| Crystal | Symmetry | Case | experiment | Functional | Remark | Result |
|---|---|---|---|---|---|---|
| cubic intermetallic HfFeNi₄ | F4̄3m, No. 216 | - | - | r²SCAN | - | density 10.5 g cm⁻³ |
| wurtzite mercury(II) telluride | - | - | HgTe (F-43m): density 8.08 g/cm³ (single crystal, 298 K), cohesive energy 295 kJ/mol, or 1.53 eV per atom (heats of formation) | r2SCAN+rVV10 | - | density 7.82 g cm⁻³; signed distance to the hull of all other phases (positive above) 8 meV atom⁻¹; E_coh per atom 1.75 eV/atom; Fermi-level density of states 0.00 per eV per atom |
| monoclinic nickel niobium silicide (Ni₂NbSi) | P2₁, No. 4 | - | - | r²SCAN | - | density 8.00 g cm⁻³; signed distance to the hull of all other phases (positive above) 58 meV atom⁻¹; E_coh per atom 5.68 eV/atom; Fermi-level density of states 0.69 per eV per atom |
| tetragonal lanthanum manganese silicide (LaMnSi) | P4/nmm, No. 129 | without spin polarization | - | r²SCAN | - | density 6.09 g cm⁻³; E_coh per atom 4.25 eV/atom; Fermi-level density of states 0.815 per eV per atom |
| amorphous 73.9Ta₂O₅–26.1TiO₂ (mol%) | - | - | - | r2SCAN+rVV10 | a learned potential made the glass | density 7.070 g cm⁻³; Young's modulus (Y) 91.051 GPa; mean cation coordination number 5.609; mean bond length 1.945 angstrom; formation energy per atom -3.050 eV/atom |
| NiCu6 | Fmmm | - | - | r²SCAN | - | density 9.230 g cm⁻³; avg. NN distance rNN 2.438 angstrom; lattice parameter along the a axis 2.706 angstrom; b-axis length 4.087 angstrom; unit-cell edge length c 28.62 angstrom; average distance from the Ni site to its 14 nearest neighbors 2.597 angstrom |
| monoclinic C₆H₈As₈S₈ | C2/m, No. 12 | pressure: 3 GPa | - | rVV10 | - | density 3.193 g cm⁻³; avg. NN distance rNN 1.618 angstrom; average distance from the As site to its first coordination shell 1.917 angstrom |
| monoclinic YBi₂SbTe₆ | Pm, No. 6 | - | - | r2SCAN+rVV10 | - | density 6.72 g cm⁻³; E_coh per atom 3.30 eV/atom |
| Cu2SiS3 | Cmc21 | - | density 3.81 g/cm³ (high-temperature form) | r²SCAN | - | density 3.99 g cm⁻³; signed distance to the hull of all other phases (positive above) 8 meV atom⁻¹; E_coh per atom 4.09 eV/atom |
| LiNb18Ga11 | C2 | - | - | r²SCAN | - | density 8.12 g cm⁻³; signed distance to the hull of all other phases (positive above) 47 meV atom⁻¹; E_coh per atom 5.32 eV/atom; Fermi-level density of states 0.41 per eV per atom |
| BaAg2Se2 | I41/amd | - | - | r²SCAN | - | density 5.72 g cm⁻³; signed distance to the hull of all other phases (positive above) 33 meV atom⁻¹; E_coh per atom 3.58 eV/atom |
| calcio-olivine (calcium orthosilicate) | - | - | density 2.97 g/cm³ (γ, 298 K) | r2SCAN+rVV10 | - | density 3.01 g cm⁻³; signed distance to the hull of all other phases (positive above) -21 meV atom⁻¹; E_coh per atom 6.32 eV/atom |
| amorphous Hf68Zr19Ti7Sr6 oxide | - | - | - | r2SCAN+rVV10 | a learned potential made the glass | density 8.153 g cm⁻³; Young's modulus (Y) 137.619 GPa; mean cation coordination number 6.473; mean bond length 2.141 angstrom; formation energy per atom -3.676 eV/atom |
| cubic Ba₂ErSbO₆ | Fm3̄m, No. 225 | - | - | r2SCAN0 | - | density 7.55 g cm⁻³; signed distance to the hull of all other phases (positive above) -123 meV atom⁻¹ |
| ScRhGe | P-62m | - | - | r²SCAN | - | density 7.44 g cm⁻³; signed distance to the hull of all other phases (positive above) -64 meV atom⁻¹; E_coh per atom 5.50 eV/atom; Fermi-level density of states 0.33 per eV per atom |
| monoclinic Zn₅Se₃Te₂ | C2/m, No. 12 | - | - | r²SCAN | - | density 6.444 g cm⁻³; avg. NN distance rNN 2.592 angstrom; lattice parameter along the a axis 13.08 angstrom; b-axis length 3.818 angstrom; unit-cell edge length c 9.624 angstrom; angle β between the conventional lattice vectors a and c 118.5 deg |
| orthorhombic BaAsS₃ | Pna2₁, No. 33 | - | - | r2SCAN+rVV10 | - | density 3.90 g cm⁻³ |
| hexagonal intermetallic LaIrAu | P6̄m2, No. 187 | - | - | r²SCAN | - | density 12.48 g cm⁻³; avg. NN distance rNN 2.831 angstrom; lattice parameter along the a axis 4.514 angstrom; unit-cell edge length c 3.980 angstrom; average distance from the Au site to its 3 nearest neighbors 2.606 angstrom |
| orthorhombic iron cobalt boride (Fe₂Co₂B) | Pmmn, No. 59 | - | - | r²SCAN | - | density 7.96 g cm⁻³; signed distance to the hull of all other phases (positive above) 28 meV atom⁻¹; E_coh per atom 5.21 eV/atom; Fermi-level density of states 0.33 per eV per atom |
| orthorhombic zirconium vanadium nickel silicide (Zr₂VNi₄Si₄) | Imm2, No. 44 | - | - | r²SCAN | - | density 6.472 g cm⁻³; avg. NN distance rNN 2.391 angstrom; lattice parameter along the a axis 3.761 angstrom; b-axis length 6.398 angstrom; unit-cell edge length c 12.38 angstrom; average distance from the V site to its 12 nearest neighbors 2.715 angstrom |
| β-manganese(IV) oxide | P4₂/mnm, No. 136 | - | density 5.03 g/cm³ (pyrolusite, 298 K) | r2SCAN+U | - | density 5.21 g cm⁻³; signed distance to the hull of all other phases (positive above) -71 meV atom⁻¹ |
| tetragonal manganese platinum germanide (MnPt₇Ge₂) | I4/mmm, No. 139 | - | - | r²SCAN | - | density 16.29 g cm⁻³; signed distance to the hull of all other phases (positive above) 3 meV atom⁻¹; E_coh per atom 5.53 eV/atom; Fermi-level density of states 0.41 per eV per atom |
| tetragonal intermetallic Fe₄CoAl₅ | P4/mmm, No. 123 | - | - | r²SCAN | - | density 5.63 g cm⁻³; signed distance to the hull of all other phases (positive above) 15 meV atom⁻¹; E_coh per atom 4.42 eV/atom; Fermi-level density of states 0.22 per eV per atom |
| tetragonal SbGaO₂S | P4mm, No. 99 | - | - | GGA-PBEsol | - | density 5.540 g cm⁻³; avg. NN distance rNN 2.097 angstrom; lattice parameter along the a axis 3.722 angstrom; unit-cell edge length c 5.530 angstrom; average distance from the Sb site to its 4 nearest neighbors 2.276 angstrom |